First-principles data

compound; symmetry; case; functional; result
alpha-gallium; -; Al(Ga), 1 in every 32 substituted; GGA-PBEsol; "a-axis length 4.498 Å; b-axis lattice constant 7.661 Å; unit-cell parameter c 4.507 Å; mean distance between the dopant and its 7 nearest neighbours 2.691 Å; volumetric strain based on volume per atom 0.033 %"
tantalum oxytrifluoride; P2_1, No. 4; -; r2SCAN+rVV10; "D_calc 6.52 g/cm^3; energy relative to competing phases 51 meV atom⁻¹; crystal binding energy relative to isolated atoms 6.16 eV per atom"
BiSbSe2S; R3m, No. 160; -; PET-OMat-S+D3(BJ) (machine-learned potential); ΔHf -0.34 eV per atom
NbSe2Br2; C2/m; -; r2SCAN+rVV10; "D_calc 5.30 g/cm^3; energy relative to competing phases -18 meV atom⁻¹; crystal binding energy relative to isolated atoms 3.93 eV per atom"
ordered Hf0.5Zr0.5SiO4; I-4m2, No. 119; (001) biaxial strain, ε = -1.5%; MACE-MPA-0 (machine-learned potential); lowest zone-center optical phonon frequency (negative if imaginary) 134.2 cm^-1
AgCoCrS3; R3m, No. 160; -; r2SCAN meta-GGA; net magnetic moment μ 0.00 μB per atom
SrNi4Sn2; I4/mcm, No. 140; -; r2SCAN meta-GGA; net magnetic moment μ 0.00 μB per atom
SnSb2Te4; R-3m, No. 166; freestanding sheet, 1 monolayer; rev-vdW-DF2; cleaving energy 0.36 J m-2